DFT results

[PET-OMat-S (machine-learned potential)] HfTa3Nb4 in Cmmm: unit cell volume (Z = 2) = 299.5 Å³
[WC] SiSe2 in No. 122: volume of the conventional unit cell (12 atoms) = 303.8 Å³